Formula & Space group & Method & Remark & Result \\
\hline
monoclinic (CO2)(BrCl) & P21 & r²SCAN+rVV10 & - & total magnetic moment 0.00 μB per formula unit \\
tetragonal Co8Al3C & P422 & BEEF-vdW & another spin order may be lower & magnetic moment per formula unit 9.27 μB \\
YF3 & P-3c1 & r²SCAN & - & net moment 0.00 μB/formula unit \\
Mn3Co3GaGe & P4mm & rSCAN & another spin order may be lower & net magnetic moment 12.20 μB per formula unit \\
monoclinic Li2V(CO3)(PO4) & P21 & r²SCAN+U & - & total spin moment 2.00 μB per formula unit \\
rhombohedral MnScCr2Se6 & R3 & r²SCAN & - & net magnetic moment 10.0 μB per formula unit \\
monoclinic BaCaAlF7 & C2/m & r²SCAN & - & total magnetic moment 0.00 μB per formula unit \\
rhombohedral AgAsSe & R-3m & r²SCAN+rVV10 & - & net moment 0.00 μB per formula unit \\
CaIrFeGe2 & I-4m2 & LDA & - & total magnetic moment 0.41 μB/formula unit \\
cubic CrRh3 & Pm-3m & rVV10+SOC & other calculations of this phase find no net moment & net magnetic moment 1.24 μB per formula unit \\
hexagonal FeCoGa & P63/mmc & WC & - & magnetic moment per formula unit 3.04 μB \\
cubic Ta2Co13Ni8B6 & Fm-3m & r²SCAN & - & net magnetic moment 18.34 μB per formula unit \\